Computed values

According to r²SCAN, the 121Sb Mössbauer spectrum of CaSbF<sub>5</sub> (C2/c) has an isomer shift against InSb (Sb) of -12.59 mm/s, a quadrupole coupling (Sb) of -4.78 mm/s, a field gradient Vzz (Sb) of 10.9 ×10²¹ V/m² and a field gradient's asymmetry (Sb) of 0.60.